First-principles data

| Formula | Space group | Method | Result |
|---|---|---|---|
| suzukiite (BaVSi$_{2}$O$_{7}$) | - | r²SCAN+U | distance to the next valence band of its spin 0.00 eV |
| monoclinic Fe$_{2}$IrBr$_{8}$ | Cm | r²SCAN+U+rVV10 | distance to the next valence band of its spin 0.03 eV |
| tetragonal Cs$_{2}$CrCl$_{5}$ | P4/mmm | r²SCAN+U+rVV10 | distance to the next valence band of its spin 0.00 eV |
| Sr2YAlCr2O7 | Ima2 | r²SCAN+U | distance to the next valence band of its spin 0.11 eV |
| monoclinic Ni$_{5}$O$_{8}$ | C2/m | r²SCAN+U | distance to the next valence band of its spin 0.03 eV |
| tetragonal Sr$_{2}$YCu$_{3}$O$_{6}$ | P4/mmm | r2SCAN | distance to the next valence band of its spin 0.00 eV |
| K3Ba2NpS6 | C2/m | r²SCAN+rVV10 | distance to the next valence band of its spin 0.23 eV |
| triclinic CuMoC$_{2}$O$_{4}$NH$_{5}$ | P$\bar{1}$ | r2SCAN | distance to the next valence band of its spin 0.00 eV |
| monoclinic Ni(OH)$_{2}$ | Cm | r²SCAN+U | distance to the next valence band of its spin 0.15 eV |
| rhombohedral Li$_{4}$Y$_{3}$PuSe$_{8}$ | R$\bar{3}$m | r2SCAN | distance to the next valence band of its spin 0.00 eV |
| K₂NpPbSe₄ | P2/m, monoclinic | r²SCAN+rVV10 | distance to the next valence band of its spin 0.23 eV |
| trigonal Tl$_{2}$IrF$_{6}$ | P$\bar{3}$m1 | r2SCAN | distance to the next valence band of its spin 0.00 eV |
| Cs2LiCu3F12 | R-3m | r2SCAN | distance to the next valence band of its spin 0.01 eV |
| monoclinic InAl$_{2}$CrSe$_{6}$ | C2/c | r2SCAN | distance to the next valence band of its spin 0.00 eV |
| TlBa3US6 | R-3c | r²SCAN+rVV10 | distance to the next valence band of its spin 0.21 eV |
| trigonal KCrTeO$_{6}$ | P312 | r2SCAN | distance to the next valence band of its spin 0.88 eV |
| monoclinic Li$_{2}$Cr$_{2}$TiS$_{6}$ | C2/m | r2SCAN | distance to the next valence band of its spin 0.00 eV |
| rhombohedral AgCd$_{2}$PuO$_{6}$ | R3 | r2SCAN | distance to the next valence band of its spin 0.08 eV |
| orthorhombic RbPd$_{2}$F$_{5}$ | Imma | r2SCAN | distance to the next valence band of its spin 0.59 eV |
| KNpGeO5 | C2/c | r2SCAN | distance to the next valence band of its spin 0.00 eV |
| monoclinic Pb$_{2}$ZnPuO$_{8}$ | C2/m | r2SCAN | distance to the next valence band of its spin 0.37 eV |
| orthorhombic LiCuPtO$_{4}$ | Imma | r2SCAN | distance to the next valence band of its spin 0.35 eV |
| Sr3O2(PO4) | Cmc21 | r2SCAN | distance to the next valence band of its spin 0.01 eV |
| Ag2V2O7 | C2/c | r2SCAN | distance to the next valence band of its spin 0.03 eV |
| Na5CuF8 | Cmmm | r2SCAN | distance to the next valence band of its spin 0.20 eV; distance to the valence top of the other spin 0.25 eV |
| tetragonal MgRhOsO$_{6}$ | P4$_{2}$nm | r2SCAN | distance to the next valence band of its spin 0.00 eV |
| monoclinic Ra$_{2}$NpCmO$_{6}$ | C2/m | r2SCAN | distance to the next valence band of its spin 0.48 eV |
| rhombohedral PbCd$_{2}$NpO$_{6}$ | R3 | r2SCAN | distance to the next valence band of its spin 0.01 eV |
| K3Ni2SbO6 | C2/m | r²SCAN+U | distance to the next valence band of its spin 0.00 eV |
| orthorhombic LuMn$_{2}$O$_{5}$ | Pbam | r²SCAN+U | distance to the next valence band of its spin 0.00 eV |
| Ag₂LiS₄U | P2/m, monoclinic | r2SCAN | distance to the next valence band of its spin 0.40 eV |
| trigonal CaEu$_{2}$I$_{6}$ | P$\bar{3}$1m | r²SCAN+rVV10 | distance to the next valence band of its spin 0.00 eV; distance to the valence top of the other spin 2.46 eV |